First-principles data

Within DFT (r2SCAN), NbTaCu6Te8 (P-4m2, tetragonal) is found to have a volume of the conventional unit cell of 423.5 Å³ and a number of formula units Z of 1. Within MACE-MPA-0 (machine-learned potential), CuRh2Si (P4/mmm, tetragonal) is found to have a unit cell volume (Z = 1) of 52.30 Å³ and a volume per atom of 13.07 Å³. ZrTi2C3 (Immm, orthorhombic) was studied in DFT-PBEsol, where its volume of the unit cell equals 130.7 Å³ and its number of atoms in the cell equals 12. Within DFT (r2SCAN), tetragonal YNbO4 (I41/a) is found to have a cell volume of 296.9 Å³, a number of formula units Z of 4 and a volume per atom of 12.37 Å³. Al4Co (I4/mmm, tetragonal) was studied in PET-OMat-S (machine-learned potential), where its volume of the conventional unit cell equals 145.3 Å³ and its number of atoms in the cell equals 10. Pt4VMnMo2 (Cmmm, orthorhombic) was studied in N12, where its unit-cell volume equals 229.4 Å³ and its number of atoms in the cell equals 16. Within r²SCAN+U, Fe6Ba2O11 (P-6, hexagonal) is found to have a conventional cell volume of 293.7 Å³ and a number of atoms in the cell of 19. Within PET-OMat-S (machine-learned potential), La2Mn2CGa2 (C2/m, monoclinic) is found to have a cell volume (Z = 2) of 270.9 Å³ and a volume per atom of 19.35 Å³. MgSc2GeSi (Cmmm, orthorhombic) was studied in DFT-PBE, where its unit cell volume (20 atoms) equals 382.2 Å³. Within DFT (r2SCAN), AuPd2Ba (R-3m, rhombohedral) is found to have a unit cell volume (hexagonal axes, Z = 3) of 296.5 Å³. CsCl-type InRh (Pm-3m, cubic) was studied in DFT (LDA), where its unit-cell volume equals 31.69 Å³ and its number of formula units Z equals 1. Within MACE-MPA-0+D3(BJ) (machine-learned potential), SnSiGeN4 (P21/m) is found to have a volume of the unit cell of 183.5 Å³ and a number of atoms in the cell of 14. GaInCdTe4 (P222, orthorhombic) was studied in DFT (LDA), where its unit cell volume (7 atoms) equals 222.0 Å³ and its volume per atom equals 31.72 Å³. Within DFT-PBE, ZnCaO2 (P-4m2, tetragonal) is found to have a conventional cell volume of 59.45 Å³ and a number of formula units Z of 1. Within PET-OMAD-S (machine-learned potential), WMoMgBaO8 (I-4, tetragonal) is found to have a unit cell volume of 328.3 Å³, a number of atoms in the cell of 24 and a volume per atom of 13.68 Å³. Within DFT (LDA), Li3GaI4 (I4/mmm) is found to have a unit cell volume of 429.5 Å³ and a number of atoms in the cell of 16.